Cs2NaBiCl6 (Fm-3m) by LDA => ΔHf -1.79 eV per atom
CaCoGeRuSi (P4mm, no. 99), 1:1 superlattice by LDA => mean density of states in a window of roughly ±0.4 eV centred on EF 0.688 states/eV per atom
Ba2MgUO6 (Fm-3m), neutral O vacancy, O-rich by r²SCAN => formation energy without structural relaxation 5.33 eV, total magnetic moment change ΔM 2 Bohr magnetons
Cu₃PS₄ (Pmn2₁, no. 31) by r²SCAN => wavenumber ν̃ of the most intense IR line 452 cm-1, IIR of the strongest band 529 km/mol, infrared intensity sum 1593 km/mol, maximum polar-mode LO frequency ωLO 505 cm-1
rhombohedral Al4C3 (R-3m) by PBEsol on HSE06 bands + spin-orbit coupling => μh in the basal plane at 300 K 29.68 cm2/V·s, hole mobility parallel to c at T = 300 K 11.56 cm2/V·s, hole mobility parallel to the applied stress at 300 K 29.68 cm2/V·s, mean transverse hole mobility μh (⊥ loading axis, T = 300 K) 20.62 cm2/V·s
Hf-Pd-Au compound Hf₂PdAu (Fm-3m, no. 225) by HSE06 => K0 155 GPa
Y-Sc-Ir compound YScIr (P-62m, no. 189) by r²SCAN => interband contribution to ε2 at 0.5 eV 39, interband contribution to ε2 at 0.75 eV 17, interband contribution to ε2 at 1 eV 23, interband contribution to ε2 at 1.25 eV 21, interband contribution to ε2 at 1.5 eV 21, interband contribution to ε2 at 2 eV 18
La-Mg-Sn compound La₄MgSn₁₂ (Im-3m, no. 229) by r²SCAN => mean atomic volume 27.5 Å3/atom
BMg₂NbO₆ (Pnma, no. 62) by r²SCAN => mean Bader basin volume V_Bader of Mg 4.6 Å³, mean Bader basin volume V_Bader of Nb 9.3 Å³, mean Bader basin volume V_Bader of B 1.2 Å³, mean Bader basin volume V_Bader of O 13.2 Å³
Mg₂Pt₃Ge (magnesium platinum germanide) (R-3m, no. 166) by r²SCAN => rigidity modulus 65.1 GPa, Young's modulus 172 GPa, Poisson's ratio ν 0.32, volumetric mass density 11.8 g cm⁻³, bulk modulus B 158 GPa, universal anisotropic index 0.95
Ag₂BrCl₂Cu (Cmc2₁, no. 36) by r2SCAN+rVV10 => computed minimum direct energy gap 1.24 eV
CaAgSb (Pnma), (210) surface by r2SCAN+rVV10 => surface energy γ 0.75 J/m2
Hf(0001)/SrHfO₃(001) by r2SCAN+rVV10 (remark: this method failed a lab check: a work of adhesion's change between two substrates) => work of separation 2.16 J/m2, work of adhesion (lesser of the work of separation and twice the metal surface energy) 2.16 J/m2, Young–Dupré contact angle 90.0 deg
K3MnH5 (I4/mcm) by r²SCAN => mean Bader effective charge QB of K 0.80 e, mean Bader effective charge QB of Mn 0.97 e, mean Bader effective charge QB of H -0.67 e
Ba₂AgAu₃Sb₄ (barium silver gold antimonide) (P-4m2, no. 115) by r2SCAN+rVV10 => ρλ figure of merit along the worst transport axis 73.2 ×10⁻¹⁶ Ω m²
trirutile O₆Ta₂V, Hf at the vanadium position, 1 of 4 replaced by PBEsol0 (remark: not the ground state) => computed maximum gap around the Fermi energy 1.076 eV, computed E_gap (HOMO-LUMO) 1.076 eV, total magnetization of the cell 11 Bohr magnetons, maximum local spin moment 2.313 Bohr magnetons
GeSe (Imm2) by r2SCAN+rVV10 => distance to the convex hull 105 meV per atom, E_coh 3.52 eV per atom, volumetric mass density 4.96 g cm⁻³; vs lab value: GeSe (Pnma): cohesive energy 642 kJ/mol (heats of formation); GeSe (orthorhombic, Pnma): density 5.6 g/cm³ (298 K)
CaSn2Sb2 (R-3m) by r2SCAN+rVV10 => NN Sn–Sb separation 2.95 angstrom, NN Ca–Sb separation 3.21 angstrom
Cl₁₆Cs₆Ir₃Na₃O₂ (P1, no. 1), intermediate pair configuration by r²SCAN => total magnetization of the cell 2 Bohr magnetons, maximum local spin moment 0.489 Bohr magnetons, pair interaction energy (negative = attractive) -0.031 eV
Y₃GaAlN₅ (yttrium gallium aluminum nitride) (I4mm, no. 107) by HSE06 => CBM effective mass 0.18 m_0
BC₂Sc₂ (I4/mmm, no. 139) by r²SCAN => interband contribution to ε2 at 0.5 eV 10, interband contribution to ε2 at 0.75 eV 7.7, interband contribution to ε2 at 1 eV 8.7, interband contribution to ε2 at 1.25 eV 11, interband contribution to ε2 at 1.5 eV 9.8, interband contribution to ε2 at 2 eV 8.9
Sr3SnS4 (R3m) by HSE06 => computed minimum direct energy gap 1.64 eV
MnAlCl₅ (manganese aluminum chloride) (C2/c, no. 15) by r2SCAN+U+rVV10 => largest spin magnetic moment in an atom-centered sphere 4.43 Bohr magnetons, average spin splitting within 1 eV below the valence band maximum 0.022 eV, average spin splitting within 1 eV above the conduction band minimum 0.024 eV, energy change from the most favourable altermagnetic order to the most favourable competing order 0.0 meV per magnetic atom
LiTlPbO₄ (lithium thallium lead oxide) (Imma, no. 74) by r2SCAN shifted to the HSE06 gap => refractive index n along [100] at λ = 589 nm 2.22, refractive index for 589 nm light polarised parallel to the b-axis 2.20, index of refraction along c at a wavelength of 589 nm 2.22